Calculated properties

## MgWO4 (space group Cmcm)
r2SCAN results
harmonic average of the effective mass of holes over crystal directions: 1.423 m0

## CsCuCdS2 (space group Cmme)
r2SCAN results
harmonic average of the effective mass of holes over crystal directions: 1.490 m0
G_Hill: 9.49 GPa
polycrystalline Young's modulus (Hill): 25.02 GPa
Voigt-Reuss-Hill Poisson ratio ν_VRH: 0.319
longitudinal acoustic velocity (polycrystalline average): 2.803 km s⁻¹
transverse wave speed cT in a polycrystalline solid: 1.446 km s⁻¹

## Ca2CdZnSe2S2 (space group C2)
PBEsol results
remark: doubtful
harmonic average of the effective mass of holes over crystal directions: 3.188 m0

## Ba4SbICl4 (space group Cm)
r2SCAN results
remark: doubtful
harmonic average of the effective mass of holes over crystal directions: 1.793 m0